Simulation summary

rocksalt MgSe (#225) by vdW-DF2 -> conventional cell volume 176.2 Å³, number of formula units Z 4
FeCoNi2B2 (Fmm2) by MACE-MPA-0 (machine-learned potential) -> conventional cell volume 211.1 Å³, number of atoms in the cell 24, volume per atom 8.794 Å³
Ti2NiPtGe2 (titanium nickel platinum germanide) (#115) by DFT-r2SCAN -> conventional cell volume 97.27 Å³, number of formula units Z 1, volume per atom 16.21 Å³
In2AlGaS4 (P1) by DFT-r2SCAN -> conventional cell volume 202.6 Å³, number of atoms in the cell 8
EuGe2-type SrGe2 by SCAN -> conventional cell volume 75.12 Å³, number of atoms in the cell 3, volume per atom 25.04 Å³
CuWS4 (copper tungsten sulfide) (#13) by DFT-r2SCAN -> conventional cell volume 220.8 Å³, number of formula units Z 2
Ca-Pt-Ga compound CaPt3Ga2 (#191) by DFT-r2SCAN -> conventional cell volume (Z = 1) 106.7 Å³
Rb2NiVF6 (rubidium nickel vanadium fluoride) (#225) by r2SCAN+U -> conventional cell volume (40 atoms) 563.2 Å³, volume per atom 14.08 Å³